| crystal | symmetry | system | method | remark | result |
|---|---|---|---|---|---|
| Gd2B4O9 | P-1 | - | r²SCAN | - | formation energy -3.07 eV per atom |
| Ti13Co8Al9 | R3m | - | r²SCAN | - | states at the Fermi level per eV per atom of its element (Ti 3d) 0.43; states at the Fermi level per eV per atom of its element (Co 3d) 0.29; states at the Fermi level per eV per atom of its element (Al 3p) 0.086 |
| K3Ca2NpSe6 | C2/m | - | r2SCAN+rVV10 | - | nearest neighbours (Np–Se) 2.78 Å; nearest neighbours (Ca–Se) 2.96 Å; nearest neighbours (K–Se) 3.23 Å |
| Mg4HgAl2Te8 | I-4m2 | - | HSE | - | theoretical band gap 1.77 eV |
| Y4AgS2 | Cmcm | - | r²SCAN | - | elastic constant (C11) 125 GPa; elastic constant (C12) 65.2 GPa; elastic constant (C13) 39.0 GPa; elastic constant (C22) 117 GPa; elastic constant (C23) 50.1 GPa; elastic constant (C33) 138 GPa |
| FeAl2Se4 | I-4 | - | r²SCAN | - | Curie Weiss temperature -11 K |
| La4Rh3 on GaAs(001) | - | - | r2SCAN with HSE06 band edges | this method failed its lab check | electron barrier 0.28 eV; hole barrier 0.95 eV |
| Co8In(001) slab | I4/mmm | 5.3 Å film | MACE-MPA-0 (machine-learned potential) | - | surface energy 2.17 J/m² |
| NaGaSeTe | I212121 | - | r²SCAN | without LO-TO splitting | highest zone-center phonon frequency 243 cm⁻¹ |
| Ag4P3Se4 | P-1 | - | r²SCAN | - | mean Bader basin volume (Ag) 21.4 Å³; mean Bader basin volume (P) 17.5 Å³; mean Bader basin volume (Se) 29.7 Å³ |
| antifluorite diiridium phosphide (110)/CdSb-type zinc monoarsenide (010) interface | - | - | r2SCAN+rVV10 | - | shortest distance across 2.45 Å; interface dipole 0.26 eV |
| VCo | Pm-3m | -1.5% uniaxial strain along [111] | v2-sregTM | - | density of states within about 0.2 eV of the Fermi level 0.677 states/eV per atom; mean Fermi velocity 3.012 10⁵ m/s; spin polarisation near the Fermi level 65.28 %; largest spin moment on one atom 1.325 μB |